Simulation summary

crystal & symmetry & case & method & remark & result \\
\hline
perovskite calcium ferrate(IV) & #62 & - & r2SCAN+U & - & width of the hyperbolic region 0.00 eV; average imaginary part of the interband relative permittivity (800–2500 nm) 6.4 \\
Li3Cu3MnO8 & R-3m & - & r2SCAN meta-GGA & - & hole effective mass mh* in the (001) plane 2.3 m_0 \\
WBa2N3 & #2 & - & r2SCAN meta-GGA & - & stiffness coefficient c24 -2.9 GPa; stiffness coefficient c25 1.8 GPa; stiffness coefficient c26 6.1 GPa; stiffness coefficient c34 12.1 GPa; stiffness coefficient c35 -2.8 GPa; stiffness coefficient c36 1.6 GPa \\
Ti5Si3(10-10) on top of Pd7Se4(010) & - & - & r2SCAN+rVV10 & - & interface separation energy 4.28 J/m2; shortest nearest-neighbour distance across the interface 2.29 angstrom; contact potential difference Φ(Ti5Si3) − Φ(Pd7Se4) -1.45 eV \\
MgSr2BaSe4 & #63 & - & r2SCAN+rVV10 & - & magnitude of e²qQ/h at the Sr site 18.5 MHz; highest nuclear quadrupole resonance frequency of strontium 3.08 MHz; main component Vzz of the EFG tensor at Mg 0.27 ×10²¹ V/m²; quadrupole asymmetry parameter for magnesium 0.88; magnitude of e²qQ/h at the Mg site 1.28 MHz; highest nuclear quadrupole resonance frequency of magnesium 0.345 MHz \\
Nb3Ge(100)/Ca3VN3(100) interface & - & - & r2SCAN+rVV10 with HSE06 band edges & this method failed a lab check: a barrier's change between two metals on one substrate & n-type barrier height 0.894 eV; p-type barrier height 1.01 eV \\
MgCu2SiSeS3 & #8 & at 600 K & r2SCAN meta-GGA & - & cubic anharmonic force as a percentage of the harmonic force at classical thermal displacements 29; percentage share of four-phonon interactions in the scattering of heat-conducting phonons 22; tunnelling contribution as a percentage of thermal conductivity 9 \\
Mg2Ca2Sr2AsP3 & #8 & +1.5% shear strain between [001] and [010] & r2SCAN meta-GGA & - & minimum optical phonon frequency ω_min at the Γ point (imaginary modes negative) 84.06 cm⁻¹ \\
AlGaN2(10-10) contacted by CoGa & - & - & r2SCAN with HSE06 band edges & this method failed its lab check & n-type barrier height 1.60 eV; p-type barrier height 2.58 eV \\
Sr3GeS & #221 & - & BEEF-vdW & - & Voigt–Reuss–Hill shear modulus 19.98 GPa; Young's modulus E in the Hill approximation 48.81 GPa; elastic stiffness constant C11 77.96 GPa; elastic stiffness constant C12 4.89 GPa; elastic stiffness constant C44 13.01 GPa; ν_VRH 0.222 \\
HoAs(100) on top of CuMnAs(001) & - & - & r2SCAN+rVV10 & - & interface separation energy 2.14 J/m2; shortest nearest-neighbour distance across the interface 2.47 angstrom; contact potential difference Φ(HoAs) − Φ(CuMnAs) -0.58 eV \\
MnCs3Br5 & #140 & - & r2SCAN+U+rVV10 and HSE06 & - & static relative permittivity 6 \\